Simulation summary

- NiAs-type SnIr (No. 194): r2SCAN meta-GGA magnetic moment 0.00 μB per formula unit
- Ir2FeNb3Ti6 (No. 65): r2SCAN meta-GGA magnetic moment 0.40 μB per formula unit
- CoRh4 (No. 12): WC (remark: another spin order may be lower) magnetic moment 1.81 μB per formula unit
- NiPt2 (No. 164): r2SCAN+SOC (remark: other calculations of this phase find no net moment) magnetic moment 1.68 μB per formula unit
- VO2 (No. 14): revTPSS magnetic moment 1.00 μB per formula unit
- Ge2SiS6 (No. 72): r2SCAN+rVV10 magnetic moment 0.00 μB per formula unit
- NiBa2Ge2 (No. 2): r2SCAN meta-GGA magnetic moment 0.00 μB per formula unit
- orthorhombic CaVO3 (Pnma): r2SCAN+U magnetic moment 0.00 μB per formula unit
- AlBO3 (No. 14): r2SCAN meta-GGA magnetic moment 0.00 μB per formula unit
- PtPd3Mn4 (No. 123): DFT-LDA (remark: not the ground state) magnetic moment 17.60 μB per formula unit
- Ga5Ru6Zr (No. 65): r2SCAN meta-GGA magnetic moment 0.26 μB per formula unit
- Cr2Ti2O7 (P-1): HSEsol magnetic moment 0.00 μB per formula unit
- TlCuS2O8 (No. 147): r2SCAN+U magnetic moment 2.00 μB per formula unit
- Ni5Mn (No. 65): r2SCAN+rVV10 magnetic moment 6.98 μB per formula unit
- AuAcSb2 (No. 129): r2SCAN+rVV10 magnetic moment 0.00 μB per formula unit
- Ga6Ca5O14 (No. 8): r2SCAN meta-GGA magnetic moment 0.00 μB per formula unit
- VKCs2Br6 (No. 225): DFT-LDA magnetic moment 2.0 μB per formula unit
- Ge2VSbSe5 (No. 156): rev-vdW-DF2 (remark: another spin order may be lower) magnetic moment 2.01 μB per formula unit
- BiMn2Sr2As3 (No. 8): r2SCAN meta-GGA magnetic moment 0.00 μB per formula unit
- AgKS (No. 129): r2SCAN meta-GGA magnetic moment 0.00 μB per formula unit
- SrGeO2 (No. 62): r2SCAN meta-GGA magnetic moment 0.00 μB per formula unit
- PtRuV2 (No. 65): r2SCAN meta-GGA magnetic moment 0.00 μB per formula unit
- Si3N4 (No. 176): r2SCAN meta-GGA magnetic moment 0.00 μB per formula unit
- Co3CrO8 (No. 166): PBE+D3(BJ) (remark: another spin order may be lower) magnetic moment 3.08 μB per formula unit